r²SCAN+U predicts that tetragonal AlTi<sub>2</sub>O<sub>4</sub> (I-4) has an electrons per atom (filled shells, Al 3p) of 0.7, a band centre from the valence band top (filled shells, Al 3p) of -7.05 eV, an electrons per atom (filled shells, Ti 3d) of 2.4, a band centre from the valence band top (filled shells, Ti 3d) of -2.81 eV, an electrons per atom (filled shells, O 2p) of 5.1 and a band centre from the valence band top (filled shells, O 2p) of -5.91 eV. DFT (r2SCAN) predicts that tetragonal Ti<sub>2</sub>MnFeRuCu (P4/nmm) has a density of 7.45 g/cm³, an energy above competing phases of 61 meV/atom, a cohesive energy of 4.91 eV/atom and a states at Fermi level of 0.70 per eV per atom. r²SCAN with HSE06 band edges predicts that a N antisite on the O site in trigonal Sr<sub>3</sub>P<sub>6</sub>O<sub>6</sub>N<sub>8</sub> (P-3) has a transition level above valence band (+1/0) of 0.38 eV, a transition level below conduction band (+1/0) of 5.64 eV, a transition level above valence band (0/-1) of 1.39 eV and a transition level below conduction band (0/-1) of 4.62 eV. DFT (r2SCAN) gives tetragonal BaNi<sub>5</sub>InP<sub>2</sub> (P4/mmm) a mean Bader basin volume (Ba) of 25.4 Å³, a mean Bader basin volume (Ni) of 12.5 Å³, a mean Bader basin volume (In) of 15.1 Å³ and a mean Bader basin volume (P) of 19.9 Å³. hybrid DFT (HSE06) gives F in an interstitial position neighboring a Zn-on-In substitution in c-In<sub>2</sub>O<sub>3</sub> (remark: Zn_In–F_i(+1) can rearrange into a lower defect; Zn_In–F_i can rearrange into a lower defect) a net spin moment (charge +1) of 3 μB. DFT (r2SCAN) gives the hexagonal GdNi<sub>4</sub>B(10-10) surface (P6/mmm) (NiB termination above 4 Ni) a work function of 5.08 eV. DFT (r2SCAN) predicts that orthorhombic HfZrBi (Pnma) has a calculated band gap with spin-orbit coupling of 0.00 eV. DFT (r2SCAN) predicts that GdPdSbO6 (P312) has a calculated least direct gap of 2.22 eV and a calculated band gap with spin-orbit coupling of 2.09 eV.